DFT results

DFT-LDA gives Ag2ZnGeS4 [Pc] (remark: doubtful: it includes the strain energy of another functional's geometry) an enthalpy of formation of -0.44 eV per atom. As measured, Ag2ZnGeS4 (phase not stated) has a formation enthalpy of -449.2 kJ/mol (298.15 K, from equilibrium with GeS, GeS2 and ZnS, extrapolated from about 500 K, EMF of galvanic cells).

PBEsol+D3(BJ) gives Ag2CdSnTe4 (silver cadmium tin telluride) [I-42m] an enthalpy of formation of -0.06 eV per atom.